Simulation summary

Formula & Space group & Method & Result \\
\hline
TaZr$_{2}$C$_{2}$ & C2/c, No. 15 & DFT (r2SCAN) & density of states N(E) averaged over approximately E$_{F}$ ± 0.2 eV 0.354 states/eV per atom; Hill shear modulus 130.6 GPa; Young's modulus E in the Hill approximation 318.6 GPa; Hill-averaged Poisson ratio 0.220; polycrystalline longitudinal elastic wave velocity v$_{l}$ 6.468 km s⁻¹; isotropic aggregate V$_{S}$ 3.873 km s⁻¹ \\
AlZnTiSc & I$\bar{4}$m2, No. 119 & DFT (r2SCAN) & worst-axis ρ$_{0λ}$ 48.4 ×10⁻¹⁶ Ω m² \\